Within hybrid DFT (HSE06), Al on Hf's site next to Si on Hf's site in HfO2 (space group Pca21) (remark: the host may rearrange around Al_Hf–Si_Hf(+1)) is found to have a net spin moment (charge +1) of 2 μB.